Calculated properties

Task: estimate the r²SCAN result for O6 Pd1 Rh1 Te1 [No. 163].
Answer: Te 5p orbital occupancy per atom 1.3, centroid of the occupied Te 5p PDOS (EF = 0) -6.90 eV, O 2p orbital occupancy per atom 4.9 and centroid of the occupied O 2p PDOS (EF = 0) -4.26 eV

Task: estimate the HSE result for C8H8O4F2 [No. 2].
Answer: computed Eg (direct) 3.32 eV and computed fundamental gap including spin–orbit effects 3.29 eV